When orthorhombic Sn7InNi4 [Amm2] is calculated with r2SCAN+rVV10 (remark: doubtful), the alloy formation enthalpy from the I4/mcm parent compounds NiIn2 and NiSn2 is -14.00 meV/atom.